r2SCAN meta-GGA predicts that BaAgSn2 (space group Cmcm) has a minimum silver–tin bond distance d_min of 2.76 Å and a minimum barium–silver bond distance d_min of 3.67 Å.
HSE06 hybrid DFT gives In4HgAs4Se (space group R3m) a calculated direct gap Eg^dir of 0.30 eV and a calculated band gap including spin-orbit coupling of 0.17 eV.
r2SCAN meta-GGA gives AlTiPt2 (space group Pmmn) a principal component of the electric field gradient at the titanium site of -0.36 ×10²¹ V/m², a Ti quadrupolar asymmetry parameter ηQ of 0.29, a magnitude of the Ti quadrupole coupling constant of 2.15 MHz, a highest NQR transition frequency for Ti of 0.458 MHz, a principal component of the electric field gradient at the aluminum site of -0.69 ×10²¹ V/m² and an Al quadrupolar asymmetry parameter ηQ of 0.50.
r2SCAN meta-GGA gives CuNi2Hf (space group I4/mmm) an unscreened Drude ħω_p of 4.60 eV, a smallest principal Drude plasma energy ħω_p of 4.42 eV, a lowest bulk plasmon energy of 12.76 eV, an interband transition threshold of 0.49 eV, a solar absorptance of an opaque sample of 45 % and a luminous transmittance of a 10 nm thick film of 18 %.
r2SCAN+rVV10 with HSE06 band edges gives Immm Nb3B4(001) on R-3m NaErS2(0001) (remark: this method failed a lab check: a barrier's change between two metals on one substrate; 4f levels left out) an electron barrier height of 0.20 eV and a hole barrier height of 2.94 eV.
r2SCAN meta-GGA predicts that Sc5Si3 (space group P6_3/mcm) has a minimum scandium–silicon bond distance d_min of 2.72 Å.
r2SCAN+rVV10 predicts that amorphous Ge38S38Te24 (remark: a learned potential made the glass) has an isochoric specific heat capacity from harmonic phonons at 500 K of 0.344 J/(g K) and an isochoric specific heat capacity from harmonic phonons at 600 K of 0.347 J/(g K).
r2SCAN+U+rVV10 predicts that Co2PbCsBr8 (space group R-3) has a formation energy of -0.89 eV/atom.
r2SCAN meta-GGA predicts that ilmenite-type SnMgO3 (space group R-3) has a formation energy of -2.31 eV/atom.
r2SCAN meta-GGA predicts that Sn2In3NiCa3 (space group P-62m) has a principal component of the electric field gradient at the calcium site of -0.85 ×10²¹ V/m², a Ca quadrupolar asymmetry parameter ηQ of 0.17, a magnitude of the Ca quadrupole coupling constant of 0.837 MHz, a highest NQR transition frequency for Ca of 0.179 MHz, a principal component of the electric field gradient at the nickel site of 4.31 ×10²¹ V/m² and a Ni quadrupolar asymmetry parameter ηQ of 0.00.
r2SCAN meta-GGA predicts that ZnMo6Si (space group Pm-3) has an elastic stiffness C11 of 476 GPa, an elastic stiffness C12 of 140 GPa and an elastic stiffness C44 of 114 GPa.
r2SCAN meta-GGA predicts that Cs4CdSc2Cl12 (space group R-3m) (+1.12% shear strain between [11-20] and [1-100]) has a calculated lowest direct band-gap energy E_dir of 4.186 eV.